Simulation summary

* In3Pt4MgSr2 in P-4m2: r2SCAN 4d-projected local density of states at the Fermi level per eV per strontium atom 0.36, 5d-projected local density of states at the Fermi level per eV per platinum atom 0.27, 5s-projected local density of states at the Fermi level per eV per indium atom 0.096, 5p-projected local density of states at the Fermi level per eV per indium atom 0.53
* PaI4Cl in I4/m: r2SCAN+rVV10 calculated band gap 1.38 eV
* Sb2Se2Te in R3m: r2SCAN+D3(BJ) softest optical mode frequency at q = 0 (negative if unstable) 45.62 1/cm
* Sc2HfZn3 in P4/mmm: r2SCAN mean atoms-in-molecules (AIM) charge on Sc 1.44 e, mean atoms-in-molecules (AIM) charge on Hf 1.07 e, mean atoms-in-molecules (AIM) charge on Zn -1.32 e